We ran rev-vdW-DF2 on CuAg3N4C4O4 [P-1] and found that its volume of the conventional unit cell is 241.5 Å³ and its number of formula units Z is 1.

When intermetallic Ca₂PtSn₃ [Fmmm] is calculated with r²SCAN, the unit cell volume is 1295 Å³, the number of atoms in the cell is 48 and the volume per atom is 26.98 Å³.

We ran r2SCAN+U on Ba₄TiNb₃O₁₂ (barium titanium niobium oxide) [Im3̄m] and found that its cell volume V (Z = 2) is 542.0 Å³.

When Cu₂SiSe₄ [I4̄2m] is calculated with r²SCAN, the cell volume V is 309.2 Å³ and the number of formula units Z is 2.

We ran r²SCAN on LiNdTi₂O₆ (lithium neodymium titanium oxide) [Pbcm] and found that its conventional cell volume (40 atoms) is 446.0 Å³.

When KBaI₃ (potassium barium iodide) [P4/mbm] is calculated with GGA-PBE, the unit cell volume (10 atoms) is 561.5 Å³.

When Ag₂Se (silver selenide) [P3̄m1] is calculated with MACE-MPA-0 (machine-learned potential), the cell volume V (3 atoms) is 62.25 Å³.

When Mg₅SnSb₂ (magnesium tin antimonide) [R3̄m] is calculated with r2SCAN+rVV10, the conventional cell volume (hexagonal axes) is 619.2 Å³ and the number of atoms in the cell is 24.

We ran BEEF-vdW on intermetallic Sc₄AgNi₂Li [R3̄m] and found that its conventional cell volume (hexagonal axes) is 429.5 Å³ and its number of atoms in the cell is 24.

We ran HSE on Ca2Rh [Fm-3m] and found that its volume of the unit cell (12 atoms) is 332.4 Å³.

When C₂Cl₄N₃Sb [Cmcm] is calculated with rVV10, the unit cell volume is 819.7 Å³ and the number of atoms in the cell is 40.

When HfZrO₂ (hafnium zirconium oxide) [P321] is calculated with r²SCAN, the unit cell volume (12 atoms) is 151.9 Å³.

We ran r²SCAN on Y7ScPd40Sn8 [I4/mmm] and found that its unit-cell volume (Z = 2) is 2001 Å³.

We ran r²SCAN on HgSnSTe [P4/mmm] and found that its unit-cell volume is 107.1 Å³, its number of atoms in the cell is 4 and its volume per atom is 26.78 Å³.

We ran OFR2 on InAl₆Sb₃As₄ [C2/m] and found that its conventional cell volume is 584.4 Å³ and its number of atoms in the cell is 28.

When Au₅PbGe (gold lead germanide) [P4/mmm] is calculated with r²SCAN, the volume of the conventional unit cell is 139.6 Å³ and the number of atoms in the cell is 7.

We ran GGA-PBE on Ti₃NbAl₂C₂ (titanium niobium aluminum carbide) [P3m1] and found that its volume of the unit cell is 112.9 Å³ and its number of atoms in the cell is 8.

When Mn7Si12 [I4122] is calculated with r²SCAN, the unit cell volume is 893.8 Å³ and the number of atoms in the cell is 76.

When SnSiO₄ [P2₁] is calculated with rigid-ion Morse (force field) (remark: doubtful: it relaxed to a cell whose proportions differ from the given one's by over 8%), the unit-cell volume is 174.1 Å³ and the number of formula units Z is 2.

When LaAcAg₂As₄ (lanthanum actinium silver arsenide) [Cmm2] is calculated with r2SCAN+rVV10, the volume of the unit cell is 751.0 Å³ and the number of formula units Z is 4.

When Ca₃MgO₄ (calcium magnesium oxide) [P4/mmm] is calculated with SevenNet-l3i5 (machine-learned potential), the unit cell volume is 105.3 Å³ and the number of formula units Z is 1.

We ran rVV10 on PdGeS2Se [C2/m] and found that its volume of the unit cell is 462.3 Å³ and its number of atoms in the cell is 20.

When PbF₄ (lead fluoride) [I4/mmm] is calculated with optB86b-vdW, the cell volume V is 150.0 Å³ and the number of formula units Z is 2.

When intermetallic CuAl₃ [Pm3̄m] is calculated with GGA-PBEsol, the volume of the unit cell (Z = 1) is 58.87 Å³.

When Ce₃CuSiS₇ [P6₃] is calculated with r²SCAN, the volume of the unit cell (Z = 2) is 529.9 Å³.

We ran PET-MAD-S 1.6 (machine-learned potential) on intermetallic BaSrCuGa [R3m] and found that its unit cell volume (hexagonal axes, 12 atoms) is 423.3 Å³.

When Rh3Al [Pm-3m] is calculated with r²SCAN, the cell volume V (4 atoms) is 54.72 Å³.

We ran r2SCAN+rVV10 on LuAg₃Cl₆ (lutetium silver chloride) [R3̄] and found that its cell volume V (hexagonal axes, 30 atoms) is 721.2 Å³.

We ran r²SCAN on AuIrF₆ (gold iridium fluoride) [P1̄] and found that its unit cell volume is 113.8 Å³, its number of formula units Z is 1 and its volume per atom is 14.23 Å³.

We ran r²SCAN on LiTaO₃ (lithium tantalum oxide) [Cmcm] and found that its volume of the conventional unit cell is 280.2 Å³ and its number of formula units Z is 4.

We ran PET-OMat-S (machine-learned potential) on Cu₂HgSnS₂Se₂ [P1] and found that its unit cell volume (16 atoms) is 377.6 Å³.

When YSF [P63/mmc] is calculated with r2SCAN+rVV10, the cell volume V is 235.0 Å³ and the number of atoms in the cell is 12.